Formula; Symmetry; Case; measured; Theory; Remark; Result
triclinic CuSeO3; P-1, triclinic; at 4 GPa; CuSeO3 (phase not stated) at ambient pressure: band gap 3.9 eV; PBEsol+DMFT; not the ground state; calculated bandgap 3.37 eV
tetragonal Zr2Pd3; I4/mmm, tetragonal; -; -; r²SCAN; -; average volume per atom 17.8 A^3/atom